Computed values

Compound	Space group	Functional	Result
LuSc₁₆In₁₅O₄₈	R3	r2SCANh	unit-cell volume (hexagonal axes) 2916 Å³; number of atoms in the cell 240
PuIn₃	Pm3̄m	PET-OMat-S (machine-learned potential)	unit-cell volume (4 atoms) 101.6 Å³; volume per atom 25.40 Å³
ordered PbS₀.₅Se₀.₅	R3̄m	r2SCAN meta-GGA	unit-cell volume (hexagonal axes, 12 atoms) 333.6 Å³
L10 NiCu	-	DFT (PBEsol)	unit-cell volume 21.55 Å³; number of atoms in the cell 2; volume per atom 10.77 Å³